crystal  symmetry  case  theory  Seebeck coefficient α for a doping density of 1e+18/cm³ at 600 K [μV/K]  Seebeck coefficient α for a doping density of 1e+19/cm³ at 600 K [μV/K]  Seebeck coefficient α for a doping density of 1e+20/cm³ at 600 K [μV/K]  Seebeck coefficient α for a doping density of 1e+21/cm³ at 600 K [μV/K]
rhombohedral TaCu3Se3S  R3m, #160  conduction electrons  r²SCAN+SOC  -708  -510  -312  -123